Calculated properties

| compound | symmetry | system | method | surface energy [J m-2] |
|---|---|---|---|---|
| antiperovskite Ca3PbO | Pm-3m | (110) surface | DFT-r2SCAN | 0.9 |
| beta-Sn3N4 | P63/m | (0001) surface, 8.6 Å film | DFT-PBEsol | 1.7 |